DFT-PBE run on Be3Fe2Li (P63/mmc, hexagonal) finished: unit cell volume = 109.9 Å³, number of atoms in the cell = 12, volume per atom = 9.160 Å³
SCAN run on rosiaite-type CaSb2O6 finished: unit cell volume = 119.6 Å³, number of formula units Z = 1, volume per atom = 13.29 Å³
PET-OMAD-S (machine-learned potential) run on AlInPSb (Pmm2, orthorhombic) finished: unit cell volume = 214.3 Å³, number of atoms in the cell = 8
PET-OMat-S (machine-learned potential) run on InPdMg4 (I422, tetragonal) finished: unit cell volume (Z = 2) = 256.6 Å³
DFT-r2SCAN run on MnAgAs (P-62m) finished: unit cell volume = 159.2 Å³, number of atoms in the cell = 9
SevenNet-l3i5 (machine-learned potential) run on Cd2MgBeTe4 (P-42m, tetragonal) finished: unit cell volume = 259.0 Å³, number of formula units Z = 1
MACE-MPA-0 (machine-learned potential) run on FeMnS2O8 (C2/m, monoclinic) finished: unit cell volume (Z = 2) = 306.6 Å³
DFT-PBEsol run on Ru6La2SiGe3 (P-6m2, hexagonal) finished: unit cell volume = 203.6 Å³, number of atoms in the cell = 12